K3Cr2HfSe6 in C2/m / r2SCAN+rVV10 / density of states at the Fermi energy including spin-orbit interaction: 0.48 per eV per atom
HfTiMo4 in F-43m, cubic / r2SCAN / density of states at the Fermi energy including spin-orbit interaction: 0.50 per eV per atom